Computed values

r2SCAN+rVV10 predicts that P21/c MoO2(100) on I41md TaP(101) has a work per unit area to separate the interface into two free surfaces of 1.82 J/m2, a shortest nearest-neighbor distance across the interface of 1.67 Å and a work function of MoO₂ minus that of TaP of -0.356 eV.

DFT (r2SCAN) predicts that MgAgAl (Pnma) has a Vzz at the Mg nucleus of 0.80 ×10²¹ V/m², an asymmetry parameter of the electric field gradient at Mg of 0.18, a Mg quadrupolar coupling magnitude of 3.87 MHz, a highest Mg NQR frequency of 1.15 MHz, a Vzz at the Ag nucleus of 7.92 ×10²¹ V/m² and an asymmetry parameter of the electric field gradient at Ag of 0.52.

r2SCAN+rVV10 predicts that KGaBr4 (R3c) has an electron mass m* in the basal (ab) plane of 0.60 m0 and an effective electron mass in the c direction of 0.66 m0.

DFT (r2SCAN) predicts that monoclinic AlNbO₄ (C2/m) has a volume per atom of 12 Å3/atom.

DFT (r2SCAN) gives Ag₂Au₄Zn₃ (C2/m) an ε2^inter(0.5 eV) of 71, an ε2^inter(0.75 eV) of 60, an ε2^inter(1 eV) of 41, an ε2^inter(1.25 eV) of 26, an ε2^inter(1.5 eV) of 13 and an ε2^inter(2 eV) of 7.2.

r2SCAN+U+rVV10 predicts that the (110) face of Tl₂MnF₅·H₂O (Cmcm) (outermost layer half a layer of Tl, subsurface O) has a vertical relaxation of surface thallium (negative towards the centre of the slab) of -0.21 Å.

DFT (r2SCAN) gives LiNbO3-type MgTiO₃ (R3c) (at 600 K) a median phonon mean free path for heat conduction of 12 nm, a median group velocity of heat-carrying phonons of 4.7 km s⁻¹ and a median relaxation time τ of the heat carriers of 2.2 ps.

r2SCAN shifted to the HSE06 gap predicts that wolframite-type NaScW₂O₈ has a refractive index along the b axis at 589 nm of 2.09, a refractive index (589 nm, 10° from c) of 2.16 and a refractive index n at 11° from [100] (λ = 589 nm) of 2.17.

r2SCAN+rVV10 shifted to the HSE06 gap gives CsRbNaP (P3̄m1) a long-wavelength refractive index of 2.54, an electronic part of the relative permittivity (εel) of 6.47, a refractive index at 589 nm of 3.11, a long-wavelength birefringence of 0.047, a Δn at 589 nm of 0.225 and a direct-transition absorption onset at α = 1 × 10⁴ cm⁻¹ of 1.30 eV.

hybrid DFT (HSE06) gives Cr3Sn (Pm-3n) a theoretical electronic band gap of 0.0 eV.

DFT (r2SCAN) gives Hf2NbAu (P4/mmm) a 11 component of the elastic stiffness tensor in Voigt notation of 172 GPa, a 12 component of the elastic stiffness tensor in Voigt notation of 154 GPa, a 13 component of the elastic stiffness tensor in Voigt notation of 120 GPa, a 33 component of the elastic stiffness tensor in Voigt notation of 169 GPa, a 44 component of the elastic stiffness tensor in Voigt notation of 69.7 GPa and a 66 component of the elastic stiffness tensor in Voigt notation of 54.5 GPa.

DFT (r2SCAN) gives Nb₃SiC (Cmcm) an absorption cross section per particle volume (C_abs/V) for a small sphere immersed in water, 400 to 700 nm of 13 μm²/μm³ and an absorption cross section per particle volume (C_abs/V) for a small sphere immersed in water, 700 to 1350 nm of 4.3 μm²/μm³.